First-principles data

1. ML HfSe₂ supported on Sb (0001): r²SCAN+rVV10 with HSE06 band edges (remark: this method failed a lab check: a barrier's change between two contacts, against spectra) electron barrier 0.209 eV, hole barrier 0.927 eV
2. Pt3Sn(111) on Si2N2O(110) (sinoite structure): r²SCAN+rVV10 with HSE06 band edges electron barrier 4.62 eV